DFT results

crystal, symmetry, system, method, remark, result, expt.
BAlN2, R3m, -, DFT-PBEsol, -, density 3.348 g/cm³; mean distance to the nearest neighbour 1.654 Å; lattice constant a 2.843 Å; lattice constant c 27.98 Å; mean distance from the B site to its 4 nearest neighbours 1.673 Å, -
Si_(1−x)Ge_x (x = 47%) doped with 10^19.5 cm⁻³ Ga and grown at 900 °C, -, -, VASP (PBEsol with hybrid band edges), "in holes, at the solubility limit", log10 of the doping limit per cm³ 20.19, -
IrCu, #123, -, DFT-PBE, -, lowest optical phonon at the zone centre (negative if imaginary) 157.6 cm⁻¹, -
InAlPSb, #156, -, PET-OMAD-S (machine-learned potential), -, formation energy -0.13 eV/atom, -
Bi(IO3)2Cl, #5, -, vdW-DF3-opt2, -, formation energy -0.70 eV/atom, -
Hf4Zr4N, #164, -, "PET-OMAD, quasi-harmonic to first order (on a structure that the potential relaxed and DFT didn't)", -, mean linear thermal expansion at 300 K by a learned potential 7.2 10⁻⁶/K; mean linear thermal expansion from 300 to 1000 K by a learned potential 7.6 10⁻⁶/K; mean Grüneisen parameter at 300 K by a learned potential 1.16; thermal expansion along a at 300 K by a learned potential 5.7 10⁻⁶/K; thermal expansion along b at 300 K by a learned potential 5.7 10⁻⁶/K; thermal expansion along c at 300 K by a learned potential 10.2 10⁻⁶/K, -
HB4O5F3, #1, -, DFT (r2SCAN), -, energy above competing phases 26 meV/atom, -
CsUO3Cl, #11, -, DFT (r2SCAN), -, density 5.43 g/cm³; energy above competing phases -28 meV/atom; cohesive energy 5.60 eV/atom, -
Eu2H3S3Cl, #6, -, DFT (r2SCAN), -, volume 21.2 Å³/atom, -
Ti, #191, +1.5% shear strain between [11-20] and [0001], EAM (force field), -, energy relative to the unstrained cell 0.192 meV/atom; shear stress 0.226 GPa, -
Sn2GeSiO8, #35, -, DFT-PBE, doubtful, static dielectric constant 16.3, -
CaHgO2, #166, "temperature: 300, bands: hse06, carriers: holes, doping: 19", r²SCAN's bands fitted to HSE06's (with spin-orbit coupling), -, "band gap of the bands used, in HSE06 with spin-orbit coupling 3.79 eV", -
HfGeTe3, #12, -, r²SCAN+rVV10, -, density 6.91 g/cm³; cohesive energy 4.15 eV/atom, -
TlAuTe2, #10, -, DFT (r2SCAN), -, volume 33.6 Å³/atom, -
LiAlSi, #216, -1% biaxial strain in the (110) plane, PBEsol+D3(BJ), -, lowest optical phonon at the zone centre (negative if imaginary) 365.6 cm⁻¹, -
Mo2IrB2, #127, "wavelength: 633, thickness: 10", "PBEsol, from the optical spectrum", -, plasma energy of the free electrons 3.76 eV, -
Tl3(CO3)F, P63/m, -, DFT (r2SCAN), -, density 7.82 g/cm³; energy above competing phases 6 meV/atom; cohesive energy 4.29 eV/atom, -
CaAl2P2, #194, -, "r²SCAN+rVV10, averaged at 300 K", -, mean hole mass 0.27 mₑ, -
Tl4SnSe3, #108, -, hybrid DFT (HSE06), -, calculated least direct gap 0.56 eV, -
SrCu2Ga, #166, "wavelength: 633, thickness: 10", "PBEsol, from the optical spectrum", -, plasma energy of the free electrons 5.83 eV, -
PbI2, #160, -, r²SCAN+rVV10, -, formation energy -0.65 eV/atom, "PbI2 (CdI2 type, P-3m1): formation enthalpy = -41.85 kcal/mol (298 K)"
Na7Lu7Cd2O16, #16, -, hybrid DFT (HSE06), -, calculated band gap 4.33 eV, -
cubic perovskite KNbO3, -, -, MACE-MPA-0 (machine-learned potential), -, longitudinal speed of sound in a polycrystal 8.107 km/s; transverse speed of sound in a polycrystal 4.757 km/s; elastic Debye temperature 661.7 K, -
Y4ScNi2Bi, #140, -, DFT-PBE, -, density 6.13 g/cm³; energy above competing phases 16 meV/atom; cohesive energy 4.59 eV/atom; states at Fermi level 1.28 per eV per atom, -